Computed values

Crystal, Space group, Theory, Absorption of a small sphere in water (400 to 700 nm) [μm²/μm³], Absorption of a small sphere in water (700 to 1350 nm) [μm²/μm³]
TaIrTe4, "Cm, no. 8", r2SCAN+rVV10, 8.9, 2.9